First-principles data

Formula & Space group & Case & expt. & Functional & Result \\
\hline
grossular (Ca$_{3}$Al$_{2}$Si$_{3}$O$_{12}$) & - & - & formation enthalpy = -1583.8 kcal/mol (grossular) & optB88-vdW & enthalpy of formation -3.3 eV per atom \\
Pd$_{5}$SnAs$_{2}$ & Immm & - & - & r²SCAN+rVV10 & enthalpy of formation -0.4 eV per atom \\
ZrRuIrSi$_{2}$ & I$\bar{4}$m2 & same cell size and shape as ZrRuCoSi$_{2}$ & - & hybrid DFT (HSE06) & density of states within about 0.2 eV of the Fermi energy 0.291 states/eV per atom \\
Nb$_{6}$IrPt & Pm$\bar{3}$ & - & - & DFT (r2SCAN) & lightness in the CIE L*a*b* color space 85; CIE a* -1; b* (CIELAB color) 0.00; CIE 1976 a,b chroma 1 \\